Computed values

compound, space group, method, theoretical electronic band gap [eV]
Pb7S2Se3Te2, "R3m, rhombohedral", r²SCAN+rVV10, 0.65
Ba2SiAsP, "Pmmn, orthorhombic", HSE, 0.00